r2SCAN run on SrLa2Ir9 in R-3m, no. 166 finished: intraband plasma frequency = 3.02 eV, root mean square (RMS) electron velocity on the Fermi surface = 2.95 ×10⁵ m/s, ρ_0 × λ = 17.0 ×10⁻¹⁶ Ω m², lowest plasma frequency ω_p = 2.90 eV, largest intraband plasma frequency = 3.07 eV, ρ × λ (best axis) = 16.3 ×10⁻¹⁶ Ω m²
r2SCAN+rVV10 run on P-3m1 La2O2S(01-11) on Pnma YCuS2(100) finished: ideal work of separation = 0.83 J m-2, minimum interfacial distance = 2.16 Å, dipole-induced potential shift at the interface = -1.82 eV